Computed values

[DFT-r2SCAN] ZrTiRu (Imma): rigidity modulus = 47.0 GPa, tensile modulus = 129 GPa, Poisson's ratio = 0.37, density ρ = 7.62 g/cm^3, K = 163 GPa, universal anisotropy factor AU = 1.1
[r2SCAN+rVV10 with HSE06 band edges] ordered Hg0.25Zn0.75Te (Pmn2_1), missing zinc atom, site 2a at 0 0.83 0.5, in the growth that favours it most: formation energy (EF = Eg/2) = 0.35 eV
[DFT-r2SCAN] NbCu3Zn2 (P4/mmm): Nb 4d orbital occupancy per atom = 4.5, niobium 4d band centre (filled states only, Fermi level at zero) = -2.12 eV, Cu 3d orbital occupancy per atom = 9.8, copper 3d band centre (filled states only, Fermi level at zero) = -3.35 eV, Zn 3d orbital occupancy per atom = 10, zinc 3d band centre (filled states only, Fermi level at zero) = -7.65 eV
[B3LYP] cubic strontium fluoride: elastic constant C33 = 121 GPa, elastic constant C44 = 30.1 GPa, elastic constant C66 = 30.1 GPa; vs expt.: C44 = 31.8 GPa (single crystal)
[HLE17] PbCd3SeTe3 (Pmm2): theoretical E_gap = 1.69 eV
[r2SCAN + SOC] AgCd2GaSe4 (I-42m), p-type conduction (remark: The undoped crystal's own electrons and holes change the coefficient by 10 μV/K or more up to 10¹⁸ per cm³ at 900 K, and the second set's often at heavier doping and lower temperature too. Those values hang on the gap, and on giving electrons and holes the same relaxation time. r2SCAN usually makes a gap too narrow. HSE06 gives these bands a gap of 1.39 eV): Seebeck coefficient at 900 K and a carrier concentration of 1e+18 cm⁻³ = 509 μV K⁻¹, Seebeck coefficient at 900 K and a carrier concentration of 1e+19 cm⁻³ = 511 μV K⁻¹, Seebeck coefficient at 900 K and a carrier concentration of 1e+20 cm⁻³ = 322 μV K⁻¹, Seebeck coefficient at 900 K and a carrier concentration of 1e+21 cm⁻³ = 156 μV K⁻¹
[DFT-r2SCAN] NaCu6Se4 (R-3m): Re(ε) at 633 nm = 10, imaginary part of the dielectric constant at a wavelength of 633 nm = 2.8
[DFT-r2SCAN] V2Fe2C (P4/nmm): E_form = -0.27 eV atom⁻¹
[r2SCAN+U] Ba2Cu2RuO6 (Cm): E_form = -1.76 eV atom⁻¹
[r2SCAN+rVV10] SrP3 (C2/m): density ρ = 3.39 g/cm^3, energy above the convex hull of competing phases = -44 meV per atom, E_coh per atom = 3.94 eV atom⁻¹
[LAK] Mo5V3 (Cmmm): reflectivity at 589 nm = 59.21 %, index of refraction n for 589 nm light = 3.611, absorption index k at 589 nm = 3.762, index of refraction n for 193 nm light = 0.816, absorption index k at 193 nm = 3.114
[DFT-r2SCAN] NiV2S4 (Fd-3m): magnetic moment on the nickel atom = -0.95 μ_B, magnetic moment on the vanadium atom = 1.51 μ_B, magnetic moment on the sulfur atom = -0.11 μ_B
[DFT-r2SCAN] YCuAl5 (P4/mmm): average volume per atom = 17.7 Å3/atom
[BEEF-vdW] CoNi3Si8 (Pm-3m): theoretical E_gap = 0.00 eV
[r2SCAN+rVV10] Rb2KInCl6 (P2_1/c): minimum indium–chlorine bond distance d_min = 2.52 Å, minimum potassium–chlorine bond distance d_min = 2.98 Å, minimum rubidium–chlorine bond distance d_min = 3.26 Å
[TM] ordered Sn0.125Si0.875 (P2_1/m), neutral missing silicon atom (site 6 of 7), 32-atom cell, Si-rich (remark: doubtful: it includes the strain energy of another functional's geometry): formation enthalpy = 2.52 eV